DFT results

KNa2LiH4 (Cmcm, No. 63) / r²SCAN / mean Bader charge (K): 0.79 e / mean Bader charge (Na): 0.83 e / mean Bader charge (Li): 0.86 e / mean Bader charge (H): -0.83 e
defect chalcopyrite ZnGa2S4 (I-4) / r²SCAN / mean Bader charge (Zn): 0.96 e / mean Bader charge (Ga): 1.32 e / mean Bader charge (S): -0.90 e
RbAg2VO4 (I-42m) / r²SCAN / mean Bader charge (Rb): 0.85 e / mean Bader charge (Ag): 0.67 e / mean Bader charge (V): 2.22 e / mean Bader charge (O): -1.10 e
SrCu2In4 (Pnma, No. 62) / r²SCAN / mean Bader charge (Sr): 1.31 e / mean Bader charge (Cu): -0.50 e / mean Bader charge (In): -0.08 e
Fe5Rh3 (Cmmm) / r²SCAN / mean Bader charge (Fe): 0.45 e / mean Bader charge (Rh): -0.75 e
BaTiO3 (P63/mmc, No. 194) / r²SCAN / mean Bader charge (Ba): 1.61 e / mean Bader charge (Ti): 2.29 e / mean Bader charge (O): -1.30 e
CaNi3As2 (C2/m) / r²SCAN / mean Bader charge (Ca): 1.40 e / mean Bader charge (Ni): -0.01 e / mean Bader charge (As): -0.68 e
RbIn2UBr8 (P2/m) / r²SCAN+rVV10 / mean Bader charge (Rb): 0.85 e / mean Bader charge (In): 0.95 e / mean Bader charge (U): 2.18 e / mean Bader charge (Br): -0.62 e
Ti2NH (P3m1, No. 156) / r²SCAN / mean Bader charge (Ti): 1.36 e / mean Bader charge (N): -1.87 e / mean Bader charge (H): -0.82 e
NdPdSn (P-62m) / r²SCAN / mean Bader charge (Nd): 1.50 e / mean Bader charge (Pd): -1.18 e / mean Bader charge (Sn): -0.32 e
ZnNiTiO(PO4)2 (Pnma, No. 62) / r²SCAN+U / mean Bader charge (Zn): 1.46 e / mean Bader charge (Ni): 1.43 e / mean Bader charge (Ti): 2.39 e / mean Bader charge (P): 3.88 e / mean Bader charge (O): -1.45 e
Sr8Sc (I4/mmm) / r²SCAN / mean Bader charge (Sr): 0.33 e / mean Bader charge (Sc): -2.64 e
CePuH4 (P4/mmm) / r²SCAN / mean Bader charge (Ce): 1.58 e / mean Bader charge (Pu): 1.38 e / mean Bader charge (H): -0.74 e
Cs3In2H4 (C2/c, No. 15) / r²SCAN+rVV10 / mean Bader charge (Cs): 0.74 e / mean Bader charge (In): -0.01 e / mean Bader charge (H): -0.55 e
HfTiGe2O8 (I-4m2, No. 119) / r²SCAN / mean Bader charge (Hf): 2.79 e / mean Bader charge (Ti): 2.42 e / mean Bader charge (Ge): 2.47 e / mean Bader charge (O): -1.27 e
TaVO5 (P4/n) / r²SCAN / mean Bader charge (Ta): 3.06 e / mean Bader charge (V): 2.34 e / mean Bader charge (O): -1.08 e